First-principles data

compound; space group; method; calculated energy gap of the photodiode's absorbing layer [eV]
Cd4ZnS5; R3m; HSE06, with r2SCAN's spin-orbit correction; 2.26